SrAu₂GeSe₄ [I222, #23], hole-type charge carriers by HSE06+SOC → peak thermoelectric power factor per relaxation time at 300 K 3.6 ×10¹⁰ W/(m K² s), peak thermoelectric power factor per relaxation time at 600 K 9.3 ×10¹⁰ W/(m K² s), peak thermoelectric power factor per relaxation time at 900 K 16 ×10¹⁰ W/(m K² s)
Sr(BrO3)2·H2O [C2/c], electrons by HSE06+SOC → peak thermoelectric power factor per relaxation time at 300 K 14 ×10¹⁰ W/(m K² s), peak thermoelectric power factor per relaxation time at 600 K 28 ×10¹⁰ W/(m K² s), peak thermoelectric power factor per relaxation time at 900 K 36 ×10¹⁰ W/(m K² s)
Ag₃AsSe₄ [I4̄2m, #121], hole-type charge carriers by r²SCAN+SOC (remark: The undoped crystal's own electrons and holes change the coefficient by 10 μV/K or more up to 10¹⁹ per cm³ at 300 K, up to 10²⁰ at 600 K and up to 10²⁰ at 900 K, and the second set's often at heavier doping and lower temperature too. Those values, of which some even have their sign reversed, hang on the gap, and on giving electrons and holes the same relaxation time. r2SCAN usually makes a gap too narrow. HSE06 gives these bands a gap of 0.56 eV) → peak thermoelectric power factor per relaxation time at 300 K 26 ×10¹⁰ W/(m K² s), peak thermoelectric power factor per relaxation time at 600 K 61 ×10¹⁰ W/(m K² s), peak thermoelectric power factor per relaxation time at 900 K 77 ×10¹⁰ W/(m K² s)
Sr4Nb2O9 [P63/m], electrons by HSE06+SOC → peak thermoelectric power factor per relaxation time at 300 K 4.7 ×10¹⁰ W/(m K² s), peak thermoelectric power factor per relaxation time at 600 K 8.5 ×10¹⁰ W/(m K² s), peak thermoelectric power factor per relaxation time at 900 K 8.5 ×10¹⁰ W/(m K² s)
AuGa₅Te₈ [C2, #5], hole-type charge carriers by HSE06+SOC → max. power factor/τ (Seebeck magnitude ≥ 100 μV/K, T = 300 K) 5.6 ×10¹⁰ W/(m K² s)
InTeS [P2₁/c, #14], conduction-band electrons by HSE06+SOC → peak thermoelectric power factor per relaxation time at 300 K 5.1 ×10¹⁰ W/(m K² s), peak thermoelectric power factor per relaxation time at 600 K 15 ×10¹⁰ W/(m K² s), peak thermoelectric power factor per relaxation time at 900 K 25 ×10¹⁰ W/(m K² s)
BaCrO4 [Pnma], electrons by r²SCAN+SOC (remark: The electrons are so heavy that they may hop rather than move in bands, which the calculation assumes) → peak thermoelectric power factor per relaxation time at 300 K 13 ×10¹⁰ W/(m K² s), peak thermoelectric power factor per relaxation time at 600 K 14 ×10¹⁰ W/(m K² s), peak thermoelectric power factor per relaxation time at 900 K 13 ×10¹⁰ W/(m K² s)
Ca₂HfSnO₆ [P2₁/c, #14], conduction-band electrons by r²SCAN+SOC → max. power factor/τ (Seebeck magnitude ≥ 100 μV/K, T = 300 K) 10 ×10¹⁰ W/(m K² s)
BaAl2Te4 [P4/nbm], electrons by r²SCAN+SOC → max. power factor/τ (Seebeck magnitude ≥ 100 μV/K, T = 300 K) 2.3 ×10¹⁰ W/(m K² s), max. power factor/τ (Seebeck magnitude ≥ 100 μV/K, T = 600 K) 8.7 ×10¹⁰ W/(m K² s)
Ba₂SrSnO [Imma, #74], conduction-band electrons by r²SCAN+SOC (remark: The undoped crystal's own electrons and holes change the coefficient by 10 μV/K or more up to 10¹⁹ per cm³ at 300 K, up to 10²⁰ at 600 K and up to 10²⁰ at 900 K, and the second set's often at heavier doping and lower temperature too. Those values, of which some even have their sign reversed, hang on the overlap, and on giving electrons and holes the same relaxation time. r2SCAN can close a real gap. HSE06 gives these bands no gap) → max. power factor/τ (Seebeck magnitude ≥ 100 μV/K, T = 600 K) 8.1 ×10¹⁰ W/(m K² s), max. power factor/τ (Seebeck magnitude ≥ 100 μV/K, T = 900 K) 40 ×10¹⁰ W/(m K² s)
Ba₂MgP₂ [Ibam, #72], conduction-band electrons by r²SCAN+SOC (remark: The undoped crystal's own electrons and holes change the coefficient by 10 μV/K or more up to 10¹⁸ per cm³ at 900 K, and the second set's often at heavier doping and lower temperature too. Those values hang on the gap, and on giving electrons and holes the same relaxation time. r2SCAN usually makes a gap too narrow. HSE06 gives these bands a gap of 1.27 eV) → peak thermoelectric power factor per relaxation time at 300 K 6.3 ×10¹⁰ W/(m K² s), peak thermoelectric power factor per relaxation time at 600 K 21 ×10¹⁰ W/(m K² s), peak thermoelectric power factor per relaxation time at 900 K 38 ×10¹⁰ W/(m K² s)
ordered HgSe₀.₈S₀.₂ [R3m, #160], conduction-band electrons by r²SCAN+SOC (remark: The undoped crystal's own electrons and holes change the coefficient by 10 μV/K or more up to 10¹⁸ per cm³ at 300 K, up to 10¹⁹ at 600 K and up to 10¹⁹ at 900 K, and the second set's often at heavier doping and lower temperature too. Those values hang on the overlap, and on giving electrons and holes the same relaxation time. r2SCAN can close a real gap) → peak thermoelectric power factor per relaxation time at 300 K 1.3 ×10¹⁰ W/(m K² s), peak thermoelectric power factor per relaxation time at 600 K 3.2 ×10¹⁰ W/(m K² s), peak thermoelectric power factor per relaxation time at 900 K 5.2 ×10¹⁰ W/(m K² s)
Zn(AsF₆)F [Imma, #74], conduction-band electrons by HSE06+SOC → peak thermoelectric power factor per relaxation time at 300 K 3.5 ×10¹⁰ W/(m K² s), peak thermoelectric power factor per relaxation time at 600 K 9.5 ×10¹⁰ W/(m K² s), peak thermoelectric power factor per relaxation time at 900 K 17 ×10¹⁰ W/(m K² s)
ferroelectric lithium tantalate [R3c, #161], conduction-band electrons by HSE06+SOC → peak thermoelectric power factor per relaxation time at 300 K 31 ×10¹⁰ W/(m K² s), peak thermoelectric power factor per relaxation time at 600 K 67 ×10¹⁰ W/(m K² s), peak thermoelectric power factor per relaxation time at 900 K 89 ×10¹⁰ W/(m K² s)
Zn3InAlO6 [R3m], electrons by HSE06+SOC → peak thermoelectric power factor per relaxation time at 300 K 2.3 ×10¹⁰ W/(m K² s), peak thermoelectric power factor per relaxation time at 600 K 6.0 ×10¹⁰ W/(m K² s), peak thermoelectric power factor per relaxation time at 900 K 10 ×10¹⁰ W/(m K² s)
BaAu₂P₄ [Fddd, #70], hole-type charge carriers by HSE06+SOC → peak thermoelectric power factor per relaxation time at 300 K 18 ×10¹⁰ W/(m K² s), peak thermoelectric power factor per relaxation time at 600 K 35 ×10¹⁰ W/(m K² s), peak thermoelectric power factor per relaxation time at 900 K 52 ×10¹⁰ W/(m K² s)
BaMgSi [Pnma, #62], hole-type charge carriers by HSE06+SOC → peak thermoelectric power factor per relaxation time at 300 K 17 ×10¹⁰ W/(m K² s), peak thermoelectric power factor per relaxation time at 600 K 36 ×10¹⁰ W/(m K² s), peak thermoelectric power factor per relaxation time at 900 K 54 ×10¹⁰ W/(m K² s)
Zr2TiPd4Sb4 [I-42m], holes by r²SCAN+SOC (remark: The undoped crystal's own electrons and holes change the coefficient by 10 μV/K or more up to 10¹⁸ per cm³ at 600 K and up to 10¹⁹ at 900 K, and the second set's often at heavier doping and lower temperature too. Those values hang on the gap, and on giving electrons and holes the same relaxation time. HSE06 gives these bands a gap of 0.79 eV) → max. power factor/τ (Seebeck magnitude ≥ 100 μV/K, T = 300 K) 9.5 ×10¹⁰ W/(m K² s)
SrCuScS₃ [Cmcm, #63], hole-type charge carriers by r²SCAN+SOC (remark: The undoped crystal's own electrons and holes change the coefficient by 10 μV/K or more up to 10¹⁸ per cm³ at 900 K, and the second set's often at heavier doping and lower temperature too. Those values hang on the gap, and on giving electrons and holes the same relaxation time. r2SCAN usually makes a gap too narrow) → peak thermoelectric power factor per relaxation time at 300 K 8.2 ×10¹⁰ W/(m K² s), peak thermoelectric power factor per relaxation time at 600 K 23 ×10¹⁰ W/(m K² s), peak thermoelectric power factor per relaxation time at 900 K 36 ×10¹⁰ W/(m K² s)
Li₃NdSb₂ [P3̄m1, #164], conduction-band electrons by r²SCAN+SOC (remark: The undoped crystal's own electrons and holes change the coefficient by 10 μV/K or more up to 10²⁰ per cm³ at 300 K, up to 10²⁰ at 600 K and up to 10²⁰ at 900 K, and the second set's often at heavier doping and lower temperature too. Those values hang on the overlap, and on giving electrons and holes the same relaxation time. r2SCAN can close a real gap. In the DFT code and without spin-orbit coupling, HSE06 gives these bands a gap of 0.07 eV) → max. power factor/τ (Seebeck magnitude ≥ 100 μV/K, T = 600 K) 22 ×10¹⁰ W/(m K² s)
pyrochlore-type lanthanum zirconate, hole-type charge carriers by HSE06+SOC → peak thermoelectric power factor per relaxation time at 300 K 27 ×10¹⁰ W/(m K² s), peak thermoelectric power factor per relaxation time at 600 K 32 ×10¹⁰ W/(m K² s), peak thermoelectric power factor per relaxation time at 900 K 31 ×10¹⁰ W/(m K² s)
HfPtGe [Pnma], electrons by r²SCAN+SOC (remark: The undoped crystal's own electrons and holes change the coefficient by 10 μV/K or more up to 10²⁰ per cm³ at 300 K, up to 10²⁰ at 600 K and up to 10²¹ at 900 K, and the second set's often at heavier doping and lower temperature too. Those values hang on the overlap, and on giving electrons and holes the same relaxation time. HSE06 gives these bands no gap) → peak thermoelectric power factor per relaxation time at 300 K 4.9 ×10¹⁰ W/(m K² s), peak thermoelectric power factor per relaxation time at 600 K 14 ×10¹⁰ W/(m K² s), peak thermoelectric power factor per relaxation time at 900 K 25 ×10¹⁰ W/(m K² s)
Pt₉Cu₃B₅ [P6̄2m, #189], conduction-band electrons by HSE06+SOC → peak thermoelectric power factor per relaxation time at 300 K 3.3 ×10¹⁰ W/(m K² s), peak thermoelectric power factor per relaxation time at 600 K 7.9 ×10¹⁰ W/(m K² s), peak thermoelectric power factor per relaxation time at 900 K 11 ×10¹⁰ W/(m K² s)
Cd₃O₂S [Cc, #9], conduction-band electrons by HSE06+SOC → peak thermoelectric power factor per relaxation time at 300 K 1.5 ×10¹⁰ W/(m K² s), peak thermoelectric power factor per relaxation time at 600 K 4.3 ×10¹⁰ W/(m K² s), peak thermoelectric power factor per relaxation time at 900 K 7.7 ×10¹⁰ W/(m K² s)
Bi2Ge2O7 [C2/m], holes by r²SCAN+SOC → peak thermoelectric power factor per relaxation time at 300 K 8.2 ×10¹⁰ W/(m K² s), peak thermoelectric power factor per relaxation time at 600 K 21 ×10¹⁰ W/(m K² s), peak thermoelectric power factor per relaxation time at 900 K 33 ×10¹⁰ W/(m K² s)
lithium yttrium borohydride [P4̄2m, #111], hole-type charge carriers by HSE06+SOC → peak thermoelectric power factor per relaxation time at 300 K 16 ×10¹⁰ W/(m K² s), peak thermoelectric power factor per relaxation time at 600 K 29 ×10¹⁰ W/(m K² s), peak thermoelectric power factor per relaxation time at 900 K 36 ×10¹⁰ W/(m K² s)
Ca2MgO3 [P-3m1], holes by HSE06+SOC → peak thermoelectric power factor per relaxation time at 300 K 13 ×10¹⁰ W/(m K² s), peak thermoelectric power factor per relaxation time at 600 K 33 ×10¹⁰ W/(m K² s), peak thermoelectric power factor per relaxation time at 900 K 51 ×10¹⁰ W/(m K² s)
Ag3VSe2S2 [Cmm2], holes by HSE06+SOC → max. power factor/τ (Seebeck magnitude ≥ 100 μV/K, T = 300 K) 13 ×10¹⁰ W/(m K² s)
In2GeTe [I-42d], electrons by HSE06+SOC → peak thermoelectric power factor per relaxation time at 300 K 0.65 ×10¹⁰ W/(m K² s), peak thermoelectric power factor per relaxation time at 600 K 1.8 ×10¹⁰ W/(m K² s), peak thermoelectric power factor per relaxation time at 900 K 4.3 ×10¹⁰ W/(m K² s)
LiMnO₄·3H₂O [P6₃mc, #186], hole-type charge carriers by r²SCAN+SOC (remark: The holes are so heavy that they may hop rather than move in bands, which the calculation assumes) → peak thermoelectric power factor per relaxation time at 300 K 14 ×10¹⁰ W/(m K² s), peak thermoelectric power factor per relaxation time at 600 K 17 ×10¹⁰ W/(m K² s), peak thermoelectric power factor per relaxation time at 900 K 16 ×10¹⁰ W/(m K² s)
La₆MoO₁₂ [R3̄, #148], hole-type charge carriers by HSE06+SOC (remark: The holes are so heavy that they may hop rather than move in bands, which the calculation assumes) → peak thermoelectric power factor per relaxation time at 300 K 16 ×10¹⁰ W/(m K² s), peak thermoelectric power factor per relaxation time at 600 K 17 ×10¹⁰ W/(m K² s), peak thermoelectric power factor per relaxation time at 900 K 15 ×10¹⁰ W/(m K² s)
AgRhSe₂ [R3̄m, #166], conduction-band electrons by HSE06+SOC → peak thermoelectric power factor per relaxation time at 300 K 13 ×10¹⁰ W/(m K² s), peak thermoelectric power factor per relaxation time at 600 K 37 ×10¹⁰ W/(m K² s), peak thermoelectric power factor per relaxation time at 900 K 69 ×10¹⁰ W/(m K² s)